First-principles data

DFT-LDA predicts that zinc-blende HgTe has a volume of the conventional unit cell (Z = 4) of 269.6 Å³.